Simulation summary

With PET-OMAD-S+D3(BJ) (machine-learned potential), we obtain for InGa₅Se₅S [Cm] a volume of the conventional unit cell of 554.6 Å³, a number of formula units Z of 2 and a volume per atom of 23.11 Å³.
With PBEsol, we obtain for Zr₂Pt₇ [C2/m] a unit-cell volume of 297.8 Å³ and a number of atoms in the cell of 18.
Calculations on RbTcO₃ [Pm3̄m] with r2SCAN yield a unit cell volume of 60.90 Å³ and a number of formula units Z of 1.
With r2SCAN+rVV10, we obtain for C₁₄H₁₆Cl₂N₂O₆ [P1̄] a cell volume of 369.2 Å³ and a number of atoms in the cell of 40.